Computed values

We ran r²SCAN+rVV10 with HSE06 band edges on ZrSeS on MoTeSe (remark: this method failed a lab check: barrier for holes) and found that its band offset VBM(MoTeSe) − VBM(ZrSeS) is 0.441 eV.